First-principles data

With r2SCAN meta-GGA, we obtain for Cu3TeS3Br (space group R3m, no. 160) a formation energy per atom of -0.23 eV atom⁻¹.

With r2SCAN meta-GGA, we obtain for ZrTi5Co4 (space group P4/mmm) a modulus of rigidity of 74.7 GPa, an E of 190 GPa, a Poisson's ratio (μ) of 0.27, a ρ of 6.43 g/cm³, a bulk modulus under hydrostatic loading of 139 GPa and a universal anisotropy of 0.13.

With r2SCAN+SOC, we obtain for KNaTiBr6 (space group P312, no. 149) a r²SCAN energy gap with spin-orbit interaction of 1.87 eV.

With r2SCAN meta-GGA, we obtain for Ho2ReC2 (space group Pnma, no. 62) a total DOS at the Fermi energy calculated with SOC of 0.38 per eV per atom.

Calculations on Sr3WN4 (space group Pmn2_1, no. 31) with r2SCAN meta-GGA yield an elastic modulus c44 of 38.7 GPa, an elastic modulus c55 of 41.5 GPa and an elastic modulus c66 of 3.9 GPa.

With r2SCAN+U+rVV10, we obtain for C7H9CoNO7 (space group P-1, no. 2) a magnetic moment per atom of 0.12 μB per atom.

With PET-MAD-S 1.6 (machine-learned potential), we obtain for NaLa2TaO6 (space group P21/c) (+2% uniaxial strain along [100]) a volume of 13.9 Å³/atom.

Calculations on InSb2Se (space group P2_1/m, no. 11) with r2SCAN+rVV10 yield a real part ε1 of the complex permittivity for 633 nm light of 7.1 and an optical dielectric constant (imaginary part, 633 nm) of 24.

Calculations on Bi3O2S3 (space group I4/mmm, no. 139) with r2SCAN+SOC (remark: The undoped crystal's own electrons and holes change the coefficient by 10 μV/K or more up to 10¹⁹ per cm³ at 300 K, up to 10²⁰ at 600 K and up to 10²¹ at 900 K, and the second set's often at heavier doping and lower temperature too. Those values, of which some even have their sign reversed, hang on the gap, and on giving electrons and holes the same relaxation time. r2SCAN usually makes a gap too narrow. HSE06 gives these bands a gap of 0.36 eV) yield an undoped conductivity σ divided by scattering time τ at 300 K of 0.86 ×10¹⁸ per Ω m s, an undoped conductivity σ divided by scattering time τ at 600 K of 4.9 ×10¹⁸ per Ω m s and an undoped conductivity σ divided by scattering time τ at 900 K of 10 ×10¹⁸ per Ω m s.

Calculations on KV(SO4)2 (space group R-3, no. 148) with r2SCAN+U yield an electric field gradient Vzz at K of 2.19 ×10²¹ V/m², an asymmetry parameter of the electric field gradient at K of 0.00, a magnitude of CQ(K) of 3.20 MHz, a frequency of the uppermost K NQR line of 1.60 MHz, an electric field gradient Vzz at V of 7.45 ×10²¹ V/m² and an asymmetry parameter of the electric field gradient at V of 0.00.

With r2SCAN+rVV10, we obtain for PtSnS4 (space group P2/m, no. 10) an elastic modulus c44 of 10.5 GPa, an elastic modulus c55 of 14.6 GPa, an elastic modulus c66 of 61.2 GPa, an elastic modulus c15 of 6.6 GPa, an elastic modulus c25 of -6.5 GPa and an elastic modulus c35 of 1.0 GPa.

With r2SCAN+rVV10, we obtain for Ba2Cu2Si (space group R-3m, no. 166) an average Bader volume per Ba atom of 41.2 Å^3, an average Bader volume per Cu atom of 16.5 Å^3 and an average Bader volume per Si atom of 21.4 Å^3.

With r2SCAN meta-GGA, we obtain for the (O_N + O_N) complex in disilicon dinitride oxide (Si2N2O) (space group Cmc2_1, no. 36) a metastable E(2+/+) - E_VBM of 2.84 eV.

With r2SCAN meta-GGA, we obtain for TmPS (space group Pnma, no. 62) (T/K = 600) an a-axis lattice thermal conductivity of a single 100 nm grain of 3.1 W m⁻¹ K⁻¹, a lattice contribution to the thermal conductivity along b within one grain of size 100 nm of 3.4 W m⁻¹ K⁻¹ and a lattice thermal conductivity along the c axis within a single 100 nm grain of 1.2 W m⁻¹ K⁻¹.

Calculations on Y2Ni4Ge3Sb (space group P-4m2) with r2SCAN meta-GGA yield an electron occupation of the 4p subshell per germanium atom of 3.1, an occupied Ge 4p band center relative to the Fermi level of -3.56 eV, an electron occupation of the 5s subshell per antimony atom of 1.5, an occupied Sb 5s band center relative to the Fermi level of -10.63 eV, an electron occupation of the 5p subshell per antimony atom of 3.4 and an occupied Sb 5p band center relative to the Fermi level of -4.62 eV.

Calculations on K3NbTe4 (space group I-43m, no. 217) with r2SCAN+rVV10 yield an avg. Bader charge (K) of 0.80 e, an avg. Bader charge (Nb) of 1.38 e and an avg. Bader charge (Te) of -0.95 e.